Simulation summary

r2SCAN predicts that Sc2MnGeTe5 in P3m1 (remark: another spin order may be lower) has a magnetic moment of 5.00 μB/formula unit.
PBEsol+SOC gives Hf4CoAg in P4/mmm a net moment per formula unit of 0.47 μB.
r2SCAN gives LiBa3Nb2O5(BO3)2F in Amm2 a total magnetization of 0.00 μB per formula unit.
r2SCAN predicts that CdGa6GeAs8 in F-43m has a total spin moment of 0.00 μB per formula unit.
r2SCAN predicts that Y4Co2InGe4 in C2/m has a total magnetic moment per formula unit of 0.00 μB.
TPSS predicts that RuCo in R-3m (remark: not the ground state) has a magnetic moment of 0.99 μB/formula unit.
r2SCAN+rVV10 gives KTl2NpCl8 in P2/m a net moment per formula unit of 2.00 μB.
r2SCAN+U gives BaNiTeO6 in P312 a total magnetic moment of 0.00 μB/formula unit.
PBEsol predicts that FePd4Au in Pmmm has a total spin moment of 4.11 μB per formula unit.
r2SCAN+U predicts that Ba2FeCrO5 in Pmc21 has a total spin moment of 0.00 μB/formula unit.
r2SCAN+rVV10 gives MgAl2SbSe4 in P-3m1 a total spin moment of 0.00 μB per formula unit.
r2SCAN gives LaAuGe in P63mc a net moment per formula unit of 0.00 μB.
r2SCAN gives CrTa4NbSi6 in P2/m (remark: another spin order may be lower) a M_tot per f.u. of 2.63 μ_B.
r2SCAN+U predicts that Ba2CoIr3O12 in C2/m has a net moment per formula unit of 0.98 μB.
r2SCAN predicts that NaScO2 in Fd-3m has a magnetic moment per formula unit of 0.00 μB.
r2SCAN gives MnFe2Al2 in Cmmm a magnetic moment per formula unit of 0.00 μB.
revPBE predicts that awaruite (FeNi3) has a M_tot per f.u. of 4.9 μ_B.
OFR2 gives Heusler ErPd2Sn (remark: other calculations of this phase find no net moment) a magnetic moment of 2.80 μB/formula unit.
r2SCAN predicts that YInO3 in P63cm has a net magnetic moment of 0.00 μB/formula unit.
r2SCAN gives Pd5CdAs in P4/mmm a net magnetic moment of 0.00 μB per formula unit.
optB86b-vdW gives BaPt3Zn2 in Cmmm a magnetic moment of 0.00 μB/formula unit.
r2SCAN+U+rVV10 predicts that Fe5Cl12 in P2/m has a total spin moment per formula unit of 0.00 μB.
PBEsol gives MnCo7 in Fm-3m a magnetic moment of 11.70 μB/formula unit.
PBE predicts that FeCuIr4Se8 in F-43m (remark: not the ground state) has a net magnetic moment of 4.06 μB per formula unit.